Computed values

1. VWIrNi [Pmmm]: HSE12 lowest zone-center optical phonon frequency (negative if imaginary) 141.8 cm⁻¹